First-principles data

## TlSmP₂Se₆ in P2₁, monoclinic
r2SCAN+rVV10 results
remark: 4f levels left out
E_hull: 0.0 meV per atom
mass density: 5.64 g cm⁻³
spin-orbit-corrected formation energy per atom: -0.765 eV atom⁻¹

## RbAuGeS₃ in C2/m, monoclinic
r2SCAN+rVV10 results
E_hull: 7 meV per atom
E_coh per atom: 3.69 eV atom⁻¹
mass density: 4.56 g cm⁻³
spin-orbit-corrected formation energy per atom: -0.693 eV atom⁻¹

## NaTaBr₆ in R3̄, rhombohedral
r2SCAN+rVV10 results
E_hull: 23 meV per atom
E_coh per atom: 3.51 eV atom⁻¹
mass density: 4.76 g cm⁻³
spin-orbit-corrected formation energy per atom: -1.212 eV atom⁻¹

## zirconium(II) iodide in Pmn2₁, orthorhombic
r2SCAN+rVV10 results
E_hull: 0.0 meV per atom
E_coh per atom: 4.01 eV atom⁻¹
mass density: 5.94 g cm⁻³
spin-orbit-corrected formation energy per atom: -1.030 eV atom⁻¹
measured: ZrI2 (phase not stated): formation enthalpy -259 kJ/mol, or -0.895 eV/atom (298 K)